r2SCAN predicts that the (31-1) surface of Ca2Hf3O8 (C2/m) (ending in O over O and HfO) has an occupied surface-state energy referenced to the valence band top of 0.42 eV and a half the trace of the surface stress tensor (tensile positive) of 0.9 N/m.
r2SCAN predicts that a (102) slab of orthorhombic barium monouranate (BaUO4) (Pbcm) (outermost layer O, subsurface O and 2 O) has an occupied surface-state energy referenced to the valence band top of 0.49 eV and a half the trace of the surface stress tensor (tensile positive) of 0.8 N/m.
r2SCAN predicts that a (001) slab of orthorhombic barium metaphosphate (BaP2O6) (P212121) (outermost layer O, subsurface O and P) has an occupied surface-state energy referenced to the valence band top of 0.15 eV and a half the trace of the surface stress tensor (tensile positive) of 0.6 N/m.
r2SCAN predicts that the (101) surface of RbUO3Cl (P21/m) (ending in Cl (out of UCl) over O, U (out of UCl) and O) has an occupied surface-state energy referenced to the valence band top of 0.35 eV and a half the trace of the surface stress tensor (tensile positive) of 0.0 N/m.
r2SCAN+rVV10 predicts that the monoclinic C6H5Br3Se (010) surface (C2/c) (outermost layer half a plane of Br, subsurface 2 Se) has an occupied surface-state energy referenced to the valence band top of 0.14 eV and a half the trace of the surface stress tensor (tensile positive) of 0.1 N/m.
r2SCAN+rVV10 predicts that the orthorhombic Bi3 Ga1 S6 (110) surface (Cmc21) (outermost layer S, subsurface Bi, S and S) has an occupied surface-state energy referenced to the valence band top of 0.26 eV and a half the trace of the surface stress tensor (tensile positive) of 0.3 N/m.
r2SCAN predicts that the (210) surface of cubic BaSnO3 (Pm-3m) (ending in half a plane of BaO over SnO2) has an occupied surface-state energy referenced to the valence band top of 0.13 eV and a half the trace of the surface stress tensor (tensile positive) of 0.4 N/m.
r2SCAN predicts that the (10-10) surface of CaP (P-62m) (ending in Ca over 2 P, Ca and Ca2P2) has an occupied surface-state energy referenced to the valence band top of 0.32 eV and a half the trace of the surface stress tensor (tensile positive) of -0.7 N/m.
r2SCAN predicts that the cubic F6 Sn1 Sr1 (110) surface (Fm-3m) (outermost layer 2 F, subsurface SrSnF2) has an occupied surface-state energy referenced to the valence band top of 1.66 eV and a half the trace of the surface stress tensor (tensile positive) of 0.2 N/m.
r2SCAN predicts that the γ-tantalum oxide nitride (110) surface (outermost layer O, subsurface N) has an occupied surface-state energy referenced to the valence band top of 0.23 eV and a half the trace of the surface stress tensor (tensile positive) of 3.0 N/m.
r2SCAN predicts that the triclinic Cu3 Mo2 O9 (010) surface (P-1) (outermost layer O, subsurface O and Mo) has an occupied surface-state energy referenced to the valence band top of 0.14 eV, an offset of the empty surface band minimum below the bulk CBM of 0.23 eV and a half the trace of the surface stress tensor (tensile positive) of 0.3 N/m.
r2SCAN gives the monoclinic Gd1 H1 O5 S1 (10-2) surface (P21/c) (outermost layer O, subsurface O and H) an occupied surface-state energy referenced to the valence band top of 0.52 eV and a half the trace of the surface stress tensor (tensile positive) of 1.2 N/m.